Sr4Hf3O10 (space group Cmce) | r²SCAN | hydrostatic bulk modulus: 146 GPa
GaGeS (space group R-3m) | r²SCAN+rVV10 | hydrostatic bulk modulus: 36.4 GPa
Mg3Sn(CO3)4 (space group R32) | r²SCAN | hydrostatic bulk modulus: 100 GPa
Ba2Sr3GaAl5 (space group P-6m2) | r²SCAN | hydrostatic bulk modulus: 33.2 GPa
Zn2AsPO7 (space group Cm) | r²SCAN | hydrostatic bulk modulus: 74.4 GPa
Ca2Si5N8 (space group P21) | r²SCAN | hydrostatic bulk modulus: 143 GPa
Sc12Ir3Br16 (space group P-1) | r²SCAN+rVV10 | hydrostatic bulk modulus: 14.2 GPa
Ag3BO3 (space group R-3c) | r²SCAN | hydrostatic bulk modulus: 55.0 GPa
BaCa2F8 (space group C2/m) | r²SCAN | hydrostatic bulk modulus: 56.1 GPa
CrCoAl12 (space group Amm2) | r²SCAN | hydrostatic bulk modulus: 107 GPa
La3PdGe3 (space group Imm2) | r²SCAN | hydrostatic bulk modulus: 70.3 GPa
Ba7Ga(BO3)6 (space group R-3) | r²SCAN | hydrostatic bulk modulus: 66.7 GPa
Sc6NbO12 (space group R-3) | r²SCAN | hydrostatic bulk modulus: 156 GPa
Zr15VO32 (space group P1) | r²SCAN+U | hydrostatic bulk modulus: 193 GPa
Ca2Ru3CuGe4 (space group P-4m2) | r²SCAN | hydrostatic bulk modulus: 101 GPa